Simulation summary

Compound  Space group  Functional  Remark  Result
alpha-Sm  R-3m, No. 166  DFT-LDA  -  volume of the unit cell (hexagonal axes, 9 atoms) 272.6 Å³; volume per atom 30.29 Å³
tetragonal AlCr6Si  P4/mmm, No. 123  optB88-vdW  doubtful  volume of the unit cell 97.58 Å³; number of atoms in the cell 8